Tl4Y3UTe8 in R-3m | r2SCAN+rVV10 | cell volume V (hexagonal axes) 1660 Å³ | number of atoms in the cell 48
Cu9AuSn2 in P4/mmm | HISS | cell volume V (12 atoms) 168.4 Å³ | volume per atom 14.03 Å³